{"formula": "cubic ZnS", "case": "at 5 GPa", "xc": "GW (G0W0 from PBEsol)", "calculated lowest direct bandgap [eV]": 3.626, "observed": "ZnS (zinc blende, F-43m) at ambient pressure: band gap = 3.7 eV"}
{"formula": "SnNa₄Sb₃", "sg": "Pmm2", "case": "wavelength: 633, thickness: 10", "xc": "DFT (PBE)", "CIELAB b*": 9, "C* (CIE L*C*h)": 10, "solar absorptance α_s (flat surface) [%]": 43, "luminous transmittance T_lum at a film thickness of 10 nm [%]": 42, "hyperbolic bandwidth [eV]": 0.88}